Compound	Space group	System	Method	Remark	Result
rhombohedral Ni2AuIn4	R-3m	(10-11) face, t_film = 7.2 Å	LDA	-	electron work function 4.18 eV
monoclinic InTiVBr6	C2	-	r2SCAN+U+rVV10	-	electron effective mass at 21° from c* 4.8 m₀; electron effective mass me* at 21° from a 7.6 m₀; electron effective mass along b 16 m₀
rhombohedral Nb2MoZn6	R-3m	-	r²SCAN	-	mass density 8.66 g/cm^3; signed distance to the hull of all other phases (positive above) -2 meV/atom; atomisation energy per atom 3.22 eV atom⁻¹; electronic DOS g(EF) 0.37 per eV per atom
V6C3N2	C2/m	-	PBEsol+DMFT	-	largest lasting magnetic moment of any d shell in the paramagnetic regime 0.149 Bohr magnetons; largest equal-time local magnetic moment of any d shell 1.763 Bohr magnetons; quasiparticle mass enhancement factor m*/mb 1.252
rhombohedral Hf2TiN2	R-3m	+1.12% [0001]/[1-100] shear strain	PBEsol	without LO-TO splitting	top zone-centre optical mode 515 cm-1
MgV2Ru3	P-3m1	-	r²SCAN	-	net magnetization 0.00 Bohr magnetons per atom
orthorhombic CaBi3	Cmcm	-	r2SCAN+rVV10	-	reflectivity (450 nm) 61 %; reflectivity (550 nm) 74 %; reflectivity (633 nm) 77 %; reflectivity (650 nm) 78 %
tetragonal V8N	P42/mnm	-	r²SCAN	-	formation energy from the elements -0.39 eV atom⁻¹
ZnMoF6	-	Fe substituting for Mo (Fe_Mo) in a sheet, sublattice concentration 1/4	r2SCAN+rVV10	-	electron work function 6.95 eV
ZnInGa	C2/m	-	r²SCAN	-	mean Bader basin volume V_Bader of Zn 16.8 Å³; mean Bader basin volume V_Bader of In 22.9 Å³; mean Bader basin volume V_Bader of Ga 19.9 Å³
orthorhombic Bi3GaS6	Cmc21	-	r2SCAN and r2SCAN+rVV10	-	max. EO coefficient rij 10.2 pm/V; (n³r)_max 363 pm/V; maximum n³r/ε with ε along the applied field 5.81 pm/V
orthorhombic Ta2Rh5Ge	Pbam	-	r²SCAN	-	reflectivity (450 nm) 53 %; reflectivity (550 nm) 53 %; reflectivity (633 nm) 51 %; reflectivity (650 nm) 50 %